Simulation summary

| compound | space group | system | method | result |
|---|---|---|---|---|
| monoclinic Cs3Pb2(CO3)3I | C2/m, #12 | - | DFT (r2SCAN) | heat of formation -1.7 eV per atom |
| monoclinic As2Se2S | C2/m, #12 | - | the Bethe-Salpeter equation for an X-ray absorption spectrum (on r2SCAN's bands) | BSE absorption cross-section at the first S K-edge peak 0.35 Mb |
| AlSb | F-43m | holes | HSE06 + spin-orbit coupling | largest ratio of power factor to scattering time at 300 K 5.5 ×10¹⁰ W/(m K² s); largest ratio of power factor to scattering time at 600 K 18 ×10¹⁰ W/(m K² s); largest ratio of power factor to scattering time at 900 K 38 ×10¹⁰ W/(m K² s) |
| monoclinic MnHC2O3 | P2_1/c, #14 | - | DFT (r2SCAN) | Mn-site Vzz 3.72 ×10²¹ V/m²; EFG asymmetry (Mn) 0.11; magnitude of e²qQ/h at the Mn site 29.7 MHz; highest Mn NQR frequency 8.89 MHz; H-site Vzz 3.91 ×10²¹ V/m²; EFG asymmetry (H) 0.01 |
| Y2ScPt3Si4 | P-4m2 | - | DFT (r2SCAN) | ε′(633 nm) 1.7; imaginary part of the dielectric function at 633 nm 18 |
| monoclinic calcium tungsten arsenide CaWAs3 | C2/m, #12 | - | DFT (r2SCAN) | N(E) within ~0.2 eV of EF 0.383 states/eV per atom |
| trigonal intermetallic Ni2IrZn6 | P-3m1, #164 | - | DFT (r2SCAN) | heat of formation -0.2 eV per atom |
| trigonal intermetallic YMgAu2Ga2 | P-3m1, #164 | - | DFT (r2SCAN) | mean atoms-in-molecules (AIM) charge on Y 1.78 e; mean atoms-in-molecules (AIM) charge on Mg 1.62 e; mean atoms-in-molecules (AIM) charge on Au -1.64 e; mean atoms-in-molecules (AIM) charge on Ga -0.06 e |
| tetragonal Th2NSbO | I-4m2, #119 | (100) slab, 10.0-Å-thick slab | DFT-LDA | workfunction 3.0 eV |
| RbCaAlS3 | Cmcm | - | r2SCAN+rVV10 shifted to the HSE06 gap | photon energy at which the direct absorption coefficient reaches 1 μm⁻¹ 4.22 eV; computed absorption threshold measured from the band-gap energy 0.60 eV; photon energy at which the direct absorption coefficient reaches 10 μm⁻¹ 5.13 eV; coefficient of direct absorption for 589 nm light 0.00 per μm; photovoltaic efficiency limit of a 0.5 μm film from direct optical transitions 0.2 % |
| orthorhombic intermetallic LaYPd3 | Cmcm, #63 | - | DFT (r2SCAN) | unscreened intraband plasma energy 3.15 eV; smallest eigenvalue of the unscreened plasma frequency tensor 2.55 eV; lowest plasmon excitation energy 10.25 eV; solar absorptance of an opaque sample 47 %; light transmittance τv of a 10 nm layer 27 %; spectral width of the hyperbolic regime 0.00 eV |
| tetragonal intermetallic YAg2Zn2 | I4/mmm, #139 | (110)-plane biaxial strain: -2.4% | DFT (r2SCAN) | relative change in the (110) interplanar spacing 2.226 % |
| Ga2AlSb3 | Cm | - | DFT (PBEsol) | heat of formation -0.1 eV per atom |
| monoclinic Ti2P2O9 | P2_1/c, #14 | -0.8% uniaxial strain parallel to [010] | DD-RSH-CAM | computed band gap 7.4 eV |
| tetragonal silver indium telluride | I-42d, #122 | at 2 GPa | DFT (r2SCAN) | lowest zone-center optical phonon frequency (negative if imaginary) 22.52 1/cm |
| NbRu2Pt | P4/mmm | - | DFT (r2SCAN) | EFG asymmetry (Nb) 0.00 |